DFT results

TiMo (C2/m) / HSE06 / density of states within about 0.2 eV of the Fermi energy: 0.924 states/eV per atom
W3Co (Pm-3n) / PBEsol / density of states within about 0.2 eV of the Fermi energy: 1.173 states/eV per atom / spin polarization near E_F: -21.71 % / largest local spin magnetic moment μ_spin: 0.869 μB
NbGa (Cmcm), biaxially strained by -1.5% in the (010) plane / HSE06 (remark: doubtful: the average over energy may be far from the value at the Fermi level itself, and can even change the other way) / density of states within about 0.2 eV of the Fermi energy: 0.190 states/eV per atom
TiTaV2Ge2 (P4mm) / MS-B86bl / density of states within about 0.2 eV of the Fermi energy: 0.412 states/eV per atom
SnBiS (C2/m), external pressure of 3 GPa / rev-vdW-DF2 / density of states within about 0.2 eV of the Fermi energy: 0.237 states/eV per atom
MoMnFeAl (P4mm) / MS1 / density of states within about 0.2 eV of the Fermi energy: 0.378 states/eV per atom / mean magnitude of the group velocity on the Fermi surface: 2.834 10⁵ m/s
YAgCuIn (F-43m) / HISS+SOC / density of states within about 0.2 eV of the Fermi energy: 0.242 states/eV per atom / mean magnitude of the group velocity on the Fermi surface: 9.320 10⁵ m/s
LaW2Al4 (I4/mmm) / HISS+SOC / density of states within about 0.2 eV of the Fermi energy: 0.416 states/eV per atom
Ru2CoAl4 (R-3m) / optB86b-vdW / density of states within about 0.2 eV of the Fermi energy: 0.519 states/eV per atom
Ta2Pd (I4/mmm) / N12 / density of states within about 0.2 eV of the Fermi energy: 0.873 states/eV per atom / mean magnitude of the group velocity on the Fermi surface: 3.947 10⁵ m/s
CaAuAs (P-6m2) / SCAN+rVV10 / density of states within about 0.2 eV of the Fermi energy: 0.252 states/eV per atom / mean magnitude of the group velocity on the Fermi surface: 4.874 10⁵ m/s
TiAuZn2 (P4/mmm) / BLYP / density of states within about 0.2 eV of the Fermi energy: 1.023 states/eV per atom / mean magnitude of the group velocity on the Fermi surface: 3.406 10⁵ m/s
Sc3VN4 (Cmmm) / PBEsol+SOC / density of states within about 0.2 eV of the Fermi energy: 0.396 states/eV per atom / largest local spin magnetic moment μ_spin: 0.830 μB / largest single-atom μ_orb (magnitude): 0.021 μB
V5Mo2 (I4/mmm) / HSE06 / density of states within about 0.2 eV of the Fermi energy: 0.928 states/eV per atom
MgZrRu4 (F-43m), +1% biaxial strain in the (001) plane / r²SCAN+D3(BJ)-ATM / density of states within about 0.2 eV of the Fermi energy: 1.057 states/eV per atom / elastic strain energy: 1.272 meV atom⁻¹ / average in-plane stress (tensile positive): 1.318 GPa
PdNiGe (P4/nmm), +1% axial strain in the [001] direction / rMS-RPBEl / density of states within about 0.2 eV of the Fermi energy: 0.176 states/eV per atom / elastic strain energy: 0.913 meV atom⁻¹ / σ (uniaxial, tension positive): 1.871 GPa
Hf3SSeTe4 (P3m1), external pressure of 4 GPa / rev-vdW-DF2 / density of states within about 0.2 eV of the Fermi energy: 0.288 states/eV per atom
Au2Cu2SnSb (I4mm), biaxially strained by +1% in the (001) plane / HSE06 / density of states within about 0.2 eV of the Fermi energy: 0.238 states/eV per atom / average in-plane stress (tensile positive): 1.082 GPa
Co5Pt4Ni (Pmmm) / PBEsol / density of states within about 0.2 eV of the Fermi energy: 1.140 states/eV per atom / spin polarization near E_F: -64.24 % / largest local spin magnetic moment μ_spin: 1.793 μB / magnetocrystalline anisotropy energy density (positive for an easy axis): 0.893 MJ/m³ / orbital magnetic moment of the most magnetic element: 0.064 μB / polycrystalline shear modulus in the Voigt-Reuss-Hill approximation: 122.7 GPa
Y3AsS2 (Immm) / mBEEF / density of states within about 0.2 eV of the Fermi energy: 0.367 states/eV per atom
Hf8Sn (I4/mmm) / SCAN+rVV10 / density of states within about 0.2 eV of the Fermi energy: 0.995 states/eV per atom
Ag2CuAl4 (R3m), biaxially strained by -3% in the (0001) plane / HSE06 / density of states within about 0.2 eV of the Fermi energy: 0.249 states/eV per atom / average in-plane stress (tensile positive): -5.411 GPa
Y4Si5Ge (C2/m), -0.5% axial strain in the [001] direction / PBEsol / density of states within about 0.2 eV of the Fermi energy: 0.263 states/eV per atom / elastic strain energy: 0.221 meV atom⁻¹ / σ (uniaxial, tension positive): -0.717 GPa
Y2LiSi2 (P4/mbm), lattice parameters set to Y2IrSi2 values / r²SCAN+rVV10 (remark: doubtful) / density of states within about 0.2 eV of the Fermi energy: 0.454 states/eV per atom